DFT results

compound; symmetry; system; functional; result
InIrCoZr; #216; 193Ir Mössbauer spectroscopy; r2SCAN meta-GGA; isomer shift against Ir metal (Ir) 0.53 mm/s
IrCeRa2O6; #225; 193Ir Mössbauer spectroscopy; r2SCAN meta-GGA; "isomer shift against Ir metal (Ir) -0.94 mm/s; quadrupole splitting (Ir) 0.00 mm/s"
IrY2Te; #160; 193Ir Mössbauer spectroscopy; r2SCAN+rVV10; isomer shift against Ir metal (Ir) 3.13 mm/s
Hf4IrPd; P4/mcc; 193Ir Mössbauer spectrum; r2SCAN meta-GGA; isomer shift against Ir metal (Ir) 2.34 mm/s
IrZn3; Pmmn; 193Ir Mössbauer spectrum; r2SCAN meta-GGA; isomer shift against Ir metal (Ir) -0.36 mm/s
Zn15Ir2Y2; #166; 193Ir Mössbauer spectroscopy; r2SCAN meta-GGA; isomer shift against Ir metal (Ir) -0.70 mm/s
IrMg3Ba; #221; 193Ir Mössbauer spectroscopy; r2SCAN meta-GGA; "isomer shift against Ir metal (Ir) 0.56 mm/s; quadrupole splitting (Ir) 0.00 mm/s"